Simulation summary

According to r2SCAN meta-GGA, Sn2Co2VNb (Pm, monoclinic) has an E_above_hull of 17 meV atom⁻¹, a cohesive energy of the solid of 4.70 eV/atom, a mass density of 8.28 g/cc and a formation energy E_f calculated with spin–orbit coupling (SOC) of -0.185 eV/atom. According to r2SCAN+rVV10, I4/mmm MoSi2(001) on Pnma SrY2O4(001) has a minimum atom–atom distance between film and substrate of 1.66 Å and an interface dipole potential of 1.80 eV. At the r2SCAN meta-GGA level, a (100) slab of Ga7InAs8 (F-43m, cubic) (terminated by a half layer of Ga over 4 As) shows an azimuthally averaged tensile surface stress of 0.1 N/m. According to r2SCAN+U, Mo3MgSr6O14 (P1, triclinic) has a ΔHf of -2.80 eV/atom. According to HSE06+D3, rhodium monosilicide (RhSi) (P2_1/c, monoclinic) has a calculated band gap of 0.00 eV. At the r2SCAN meta-GGA level, a (10-14) slab of PaPrC2 (R-3m, rhombohedral) shows an adsorption energy of intact N2 (r²SCAN) of -0.54 eV. According to r2SCAN+rVV10, InNaK2P2 (Ibam, orthorhombic) (at 300 kelvin) has a cubic anharmonic force as a percentage of the harmonic force at classical thermal displacements of 23, a % of heat-carrying phonon scattering from 4ph processes of 10 and a percentage of lattice thermal conductivity from wave-like tunnelling of 7. According to GGA-PBEsol, In5Br3I2 (C2/m, monoclinic) has a polycrystalline transverse sound velocity of 0.942 km s⁻¹ and a ΘD (elastic) of 95.79 K. According to r2SCAN meta-GGA, PtPd3S4 (P4_2/m, tetragonal) has an atomic volume of 17.3 Å3/atom. According to HSE06 hybrid DFT, NbYGe (P4/nmm, tetragonal) has a ΔHf of -0.76 eV/atom. At the r2SCAN meta-GGA level, CuIrY (Imma, orthorhombic) shows a compression modulus of 153 GPa. According to r2SCAN + SOC, Al5W (P6_322, hexagonal) (remark: The undoped crystal's own electrons and holes change the coefficient by 10 μV/K or more up to 10²¹ per cm³ at 300 K, up to 10²¹ at 600 K and up to 10²¹ at 900 K, and the second set's often at heavier doping and lower temperature too. Those values, of which some even have their sign reversed, hang on the overlap, and on giving electrons and holes the same relaxation time. HSE06 gives these bands no gap) has a Sa (undoped, 300 K) of 0 μV K⁻¹, a Sa (undoped, 600 K) of 0 μV K⁻¹, a Sa (undoped, 900 K) of -1 μV K⁻¹, a Seebeck coefficient along c at zero doping and T = 300 K of -6 μV K⁻¹, a Seebeck coefficient along c at zero doping and T = 600 K of -11 μV K⁻¹ and a Seebeck coefficient along c at zero doping and T = 900 K of -16 μV K⁻¹.